Calculated properties

When Cu2MnSnTe2S2 [C2] is calculated with r2SCAN, the Neel temperature is 27 K, the mean field temperature is 40 K, the Curie Weiss temperature is -67 K and the magnon bandwidth is 5.5 meV. When hexagonal ordered BaCuSb₀.₅As₀.₅ [P6̄m2] is calculated with r²SCAN+rVV10, the elastic constant (C11) is 107 GPa, the elastic constant (C12) is 34.1 GPa, the elastic constant (C13) is 34.7 GPa, the elastic constant (C33) is 79.9 GPa and the elastic constant (C44) is 34.1 GPa. We ran HSE06 on AgNiPtO4 [Imma] and found that its sizes of the largest moments within atomic spheres (Ni) is 1.27 μB and its sizes of the largest moments within atomic spheres (O) is 0.13 μB. We ran r²SCAN+rVV10 on monoclinic PSF₃ [P2₁/c] and found that its mean electron mass is 0.59 electron masses. When CB electrons in monoclinic BaSn₂O₃ [C2/c] is calculated with r²SCAN + spin-orbit coupling, the Seebeck coefficient at 600 K (doping 1e+18 per cm³) is -642 μV/K, the Seebeck coefficient at 600 K (doping 1e+19 per cm³) is -444 μV/K, the Seebeck coefficient at 600 K (doping 1e+20 per cm³) is -246 μV/K and the Seebeck coefficient at 600 K (doping 1e+21 per cm³) is -62 μV/K. When orthorhombic YSc₂Ru [Cmcm] is calculated with r2SCAN, the plasma frequency is 2.18 eV, the rms Fermi velocity is 2.17 ×10⁵ m/s, the resistivity times mean free path is 24.5 ×10⁻¹⁶ Ω m², the lowest plasma frequency is 1.69 eV, the highest plasma frequency is 2.44 eV and the resistivity times mean free path along best axis is 20.8 ×10⁻¹⁶ Ω m². We ran r²SCAN with HSE06 band edges on ScRe2 on Si(001) (remark: this method failed its lab check) and found that its electron barrier is 0.32 eV and its hole barrier is 0.80 eV. We ran r²SCAN + spin-orbit coupling on tetragonal LiCa₂C₃H [P4/mbm] and found that its undoped Seebeck coefficient (900 K) is 316 μV/K. When orthorhombic Ti₇W₅ [Cmmm] (biaxially strained by +3% in the (001) plane, cell otherwise fixed) is calculated with EAM (force field), the energy relative to the unstrained cell is 33.96 meV/atom and the mean in-plane stress, positive in tension is 10.16 GPa. When Zn2GeAs3 [Cm] is calculated with r2SCAN, the energy of formation is -0.2 eV per atom. When As on Sn's site in half-Heusler TaCoSn [F-43m] is calculated with r²SCAN with HSE06 band edges (remark: further charges may be stable), the transition level above valence band (+1/0) is 1.51 eV and the transition level below conduction band (+1/0) is 0.02 eV. We ran r2SCAN on a (110) slab of tetragonal Ag₂Au₃Zn₃ [P4mm] and found that its work function is 4.6 eV. When orthorhombic Y₂PdAgGa₄ [Amm2] is calculated with r2SCAN, the interband ε2 (3 eV) is 13 and the interband ε2 (5 eV) is 8.3. We ran HSE06 on tetragonal Au₂CaSiTe₄ [I4̄2m] and found that its calculated band gap is 1.1 eV. When orthorhombic InGe₃N₅ [Pna2₁] is calculated with r2SCAN, the calculated least direct gap is 1.90 eV. When orthorhombic ordered Hf₀.₂₅Ti₀.₇₅O₂ [Immm] is calculated with PBEsol, the hole mass (harmonic mean over directions) is 2.460 m_e.